Simulation summary

Formula; Space group; Theory; Remark; Result
CoNiMo2; P4/mmm, No. 123; r²SCAN; doubtful; "volume of the unit cell 51.24 Å³; number of formula units Z 1"
AlGaSrS4; P4/nbm, No. 125; HSE06; -; "volume of the unit cell 334.3 Å³; number of atoms in the cell 14"
TiNaK2OF5; I4mm, No. 107; r²SCAN; -; "volume of the unit cell (20 atoms) 285.4 Å³; volume per atom 14.27 Å³"
Ta3Pd4; P4/mmm; r²SCAN; -; "volume of the unit cell 225.7 Å³; number of atoms in the cell 14"
zinc blende ZnS; F-43m, No. 216; rSCAN; -; "volume of the unit cell 155.5 Å³; number of atoms in the cell 8"
AgCu2La8; C2/m, No. 12; r²SCAN; -; volume of the unit cell (Z = 2) 675.7 Å³
Pt4MoNb; Pmmm, No. 47; PET-OMat-S (machine-learned potential); -; "volume of the unit cell 94.53 Å³; number of atoms in the cell 6"
Mg4SSe3; Cm, No. 8; MACE-MPA-0 (machine-learned potential); -; "volume of the unit cell 419.3 Å³; number of formula units Z 2; volume per atom 26.20 Å³"